LuScSb2 (P-3m1), (10-10) surface, slab: large by r²SCAN → adsorption energy of H by r2SCAN -0.23 eV, adsorption energy of CO by r2SCAN -0.90 eV, adsorption energy of H less that of CO by r2SCAN 0.67 eV